Calculated properties

Calculations on Tl2TbBiS4 (P2/m) with r2SCAN+rVV10 yield an n-type DOS effective mass of 0.30 mₑ, an effective conduction band density of states (300 K) of 4.2e+18 cm^-3, a ΔE to next CB of 0.42 eV, an effective mass of a hole (m*<sub>h</sub>) of 0.45 mₑ, a m*<sub>DOS</sub>,h of 0.46 mₑ and an effective density of states in the valence band at room temperature of 7.9e+18 cm^-3.

Calculations on Ta2NbRe (Fm-3m) with DFT-r2SCAN yield a magnetization M of 0.00 μB per atom.

Calculations on Fr2NaCeI6 (Fm-3m) with DFT-HSE06 yield a calculated band gap of 4.21 eV.

With rMS-RPBEl, we obtain for YSbOS<sub>2</sub> (P4/nmm, No. 129) (remark: doubtful: it includes the strain energy of another functional's geometry) an E<sub>form</sub> of -1.61 eV/atom.

Calculations on the (010) surface plane of Ca<sub>2</sub>CdAsBi (Cmc2<sub>1</sub>, No. 36) (8.1 Å film) with r2SCAN+D3(BJ)-ATM yield a calculated minimum direct band gap of 0.882 eV.

With DFT-HSE06, we obtain for Li<sub>2</sub>Ti<sub>2</sub>CoIrGe<sub>2</sub> (P-4m2, No. 115) a calculated band gap of 1.62 eV.

Calculations on C7H6CdN4S2 (P21/c) with r2SCAN+rVV10 yield a volume per atom of 12.7 Å³/atom.

Calculations on Ba<sub>2</sub>Y<sub>2</sub>O<sub>5</sub> (P4/mmm, No. 123) with DFT-r2SCAN (remark: has imaginary modes) yield an optical permittivity ε<sub>opt</sub> of 3.93, an index of refraction of 1.98, an optical birefringence of 0.027, an electronic zero-frequency reflectivity R(0) of 0.108, an electronic polarizability of 19.1 Å³ per formula unit and a highest polar longitudinal optical phonon frequency of 745 cm-1.